crystal  space group  method  remark  result
CdMg₂SeS₂  No. 36  r2SCAN+rVV10  -  elastic stiffness C44 16.0 GPa; elastic stiffness C55 15.9 GPa; elastic stiffness C66 17.3 GPa
AgPtPd₄  No. 70  r2SCAN  -  elastic stiffness C44 85.7 GPa; elastic stiffness C55 33.6 GPa; elastic stiffness C66 86.3 GPa
C2H9NO6P2  P-1  r2SCAN+rVV10  -  elastic stiffness C44 8.8 GPa; elastic stiffness C55 8.6 GPa; elastic stiffness C66 15.7 GPa; elastic stiffness C14 1.2 GPa; elastic stiffness C15 4.8 GPa; elastic stiffness C16 -5.2 GPa
LaNbO₆Te  No. 2  r2SCAN  -  elastic stiffness C11 145 GPa; elastic stiffness C12 61.0 GPa; elastic stiffness C13 55.1 GPa; elastic stiffness C22 253 GPa; elastic stiffness C23 56.8 GPa; elastic stiffness C33 130 GPa
Au₃PtBa₈  No. 21  r2SCAN  -  elastic stiffness C44 6.9 GPa; elastic stiffness C55 9.0 GPa; elastic stiffness C66 6.9 GPa
In₂ZnAg₂S₅  No. 8  r2SCAN  -  elastic stiffness C11 101 GPa; elastic stiffness C12 38.7 GPa; elastic stiffness C13 53.7 GPa; elastic stiffness C22 91.4 GPa; elastic stiffness C23 50.2 GPa; elastic stiffness C33 81.1 GPa
Bi₂Sn₃PdSr₃  No. 189  r2SCAN+rVV10  elastically unstable  elastic stiffness C11 38.4 GPa; elastic stiffness C12 72.7 GPa; elastic stiffness C13 26.8 GPa; elastic stiffness C33 93.1 GPa; elastic stiffness C44 21.2 GPa
In₄PtPdY₂  No. 38  r2SCAN  -  elastic stiffness C11 120 GPa; elastic stiffness C12 93.6 GPa; elastic stiffness C13 62.8 GPa; elastic stiffness C22 150 GPa; elastic stiffness C23 62.7 GPa; elastic stiffness C33 157 GPa